Simulation summary

Sc2CrTeO8 (Cmmm) by r²SCAN => mean phonon frequency ⟨ω⟩ for Sc atoms 280 cm^-1, mean phonon frequency ⟨ω⟩ for Cr atoms 310 cm^-1, mean phonon frequency ⟨ω⟩ for Te atoms 250 cm^-1, mean phonon frequency ⟨ω⟩ for O atoms 451 cm^-1
VNICl3 (P-1) by r²SCAN+U+rVV10 => mean phonon frequency ⟨ω⟩ for V atoms 305 cm^-1, mean phonon frequency ⟨ω⟩ for N atoms 544 cm^-1, mean phonon frequency ⟨ω⟩ for I atoms 85 cm^-1, mean phonon frequency ⟨ω⟩ for Cl atoms 189 cm^-1
RbLiSO4 (P21/c) by r²SCAN => mean phonon frequency ⟨ω⟩ for Rb atoms 75 cm^-1, mean phonon frequency ⟨ω⟩ for Li atoms 429 cm^-1, mean phonon frequency ⟨ω⟩ for S atoms 683 cm^-1, mean phonon frequency ⟨ω⟩ for O atoms 492 cm^-1
Sr3MoO6 (R-3) by r²SCAN => mean phonon frequency ⟨ω⟩ for Sr atoms 148 cm^-1, mean phonon frequency ⟨ω⟩ for Mo atoms 257 cm^-1, mean phonon frequency ⟨ω⟩ for O atoms 396 cm^-1
SnSbF5 (Cc) by r²SCAN => mean phonon frequency ⟨ω⟩ for Sn atoms 119 cm^-1, mean phonon frequency ⟨ω⟩ for Sb atoms 154 cm^-1, mean phonon frequency ⟨ω⟩ for F atoms 242 cm^-1
Gd7CoI12 (P1) by r²SCAN+rVV10 => mean phonon frequency ⟨ω⟩ for Gd atoms 97 cm^-1, mean phonon frequency ⟨ω⟩ for Co atoms 210 cm^-1, mean phonon frequency ⟨ω⟩ for I atoms 78 cm^-1
La2ScTiO6 (P21/c) by r²SCAN+U => mean phonon frequency ⟨ω⟩ for La atoms 125 cm^-1, mean phonon frequency ⟨ω⟩ for Sc atoms 302 cm^-1, mean phonon frequency ⟨ω⟩ for Ti atoms 300 cm^-1, mean phonon frequency ⟨ω⟩ for O atoms 372 cm^-1
SrScO(AsO4) (C2/c) by r²SCAN => mean phonon frequency ⟨ω⟩ for Sr atoms 130 cm^-1, mean phonon frequency ⟨ω⟩ for Sc atoms 274 cm^-1, mean phonon frequency ⟨ω⟩ for As atoms 331 cm^-1, mean phonon frequency ⟨ω⟩ for O atoms 440 cm^-1
quartz-type AlAsO4 by r²SCAN => mean phonon frequency ⟨ω⟩ for Al atoms 473 cm^-1, mean phonon frequency ⟨ω⟩ for As atoms 339 cm^-1, mean phonon frequency ⟨ω⟩ for O atoms 495 cm^-1
Ca2RhSnO6 (P21/c) by r²SCAN => mean phonon frequency ⟨ω⟩ for Ca atoms 215 cm^-1, mean phonon frequency ⟨ω⟩ for Rh atoms 259 cm^-1, mean phonon frequency ⟨ω⟩ for Sn atoms 207 cm^-1, mean phonon frequency ⟨ω⟩ for O atoms 412 cm^-1
Ba2CdB6O12 (R-3) by r²SCAN => mean phonon frequency ⟨ω⟩ for Ba atoms 97 cm^-1, mean phonon frequency ⟨ω⟩ for Cd atoms 127 cm^-1, mean phonon frequency ⟨ω⟩ for B atoms 907 cm^-1, mean phonon frequency ⟨ω⟩ for O atoms 515 cm^-1
NaSmGeO4 (Pnma) by r²SCAN => mean phonon frequency ⟨ω⟩ for Na atoms 194 cm^-1, mean phonon frequency ⟨ω⟩ for Sm atoms 140 cm^-1, mean phonon frequency ⟨ω⟩ for Ge atoms 297 cm^-1, mean phonon frequency ⟨ω⟩ for O atoms 433 cm^-1
BaMn3(P2O7)2 (P21/c) by r²SCAN+U => mean phonon frequency ⟨ω⟩ for Ba atoms 96 cm^-1, mean phonon frequency ⟨ω⟩ for Mn atoms 185 cm^-1, mean phonon frequency ⟨ω⟩ for P atoms 638 cm^-1, mean phonon frequency ⟨ω⟩ for O atoms 509 cm^-1
Pr2Ta2O7Cl2 (C2/m) by r²SCAN => mean phonon frequency ⟨ω⟩ for Pr atoms 142 cm^-1, mean phonon frequency ⟨ω⟩ for Ta atoms 185 cm^-1, mean phonon frequency ⟨ω⟩ for O atoms 435 cm^-1, mean phonon frequency ⟨ω⟩ for Cl atoms 194 cm^-1
Sr2BN2Br (R-3m) by r²SCAN => mean phonon frequency ⟨ω⟩ for Sr atoms 125 cm^-1, mean phonon frequency ⟨ω⟩ for B atoms 758 cm^-1, mean phonon frequency ⟨ω⟩ for N atoms 511 cm^-1, mean phonon frequency ⟨ω⟩ for Br atoms 91 cm^-1
SrMg2F6 (P-31m) by r²SCAN => mean phonon frequency ⟨ω⟩ for Sr atoms 136 cm^-1, mean phonon frequency ⟨ω⟩ for Mg atoms 360 cm^-1, mean phonon frequency ⟨ω⟩ for F atoms 287 cm^-1
Gd4Hf3O12 (P-1) by r²SCAN => mean phonon frequency ⟨ω⟩ for Gd atoms 144 cm^-1, mean phonon frequency ⟨ω⟩ for Hf atoms 161 cm^-1, mean phonon frequency ⟨ω⟩ for O atoms 424 cm^-1
SrMg2As2 (P-3m1) by r²SCAN+rVV10 => mean phonon frequency ⟨ω⟩ for Sr atoms 113 cm^-1, mean phonon frequency ⟨ω⟩ for Mg atoms 240 cm^-1, mean phonon frequency ⟨ω⟩ for As atoms 149 cm^-1
MgNiP2O7 (C2) by r²SCAN+U => mean phonon frequency ⟨ω⟩ for Mg atoms 291 cm^-1, mean phonon frequency ⟨ω⟩ for Ni atoms 203 cm^-1, mean phonon frequency ⟨ω⟩ for P atoms 651 cm^-1, mean phonon frequency ⟨ω⟩ for O atoms 531 cm^-1
CaPd3In2 (P63/mmc) by r²SCAN => mean phonon frequency ⟨ω⟩ for Ca atoms 172 cm^-1, mean phonon frequency ⟨ω⟩ for Pd atoms 109 cm^-1, mean phonon frequency ⟨ω⟩ for In atoms 121 cm^-1
Na3BN2 (P21/c) by r²SCAN => mean phonon frequency ⟨ω⟩ for Na atoms 194 cm^-1, mean phonon frequency ⟨ω⟩ for B atoms 770 cm^-1, mean phonon frequency ⟨ω⟩ for N atoms 477 cm^-1
Cs2CoS2 (Ibam) by r²SCAN+rVV10 => mean phonon frequency ⟨ω⟩ for Cs atoms 61 cm^-1, mean phonon frequency ⟨ω⟩ for Co atoms 165 cm^-1, mean phonon frequency ⟨ω⟩ for S atoms 200 cm^-1
Ag3(AsO4)2 (P21/c) by r²SCAN => mean phonon frequency ⟨ω⟩ for Ag atoms 132 cm^-1, mean phonon frequency ⟨ω⟩ for As atoms 303 cm^-1, mean phonon frequency ⟨ω⟩ for O atoms 431 cm^-1
GdScBr6 (C2) by r²SCAN+rVV10 => mean phonon frequency ⟨ω⟩ for Gd atoms 104 cm^-1, mean phonon frequency ⟨ω⟩ for Sc atoms 213 cm^-1, mean phonon frequency ⟨ω⟩ for Br atoms 106 cm^-1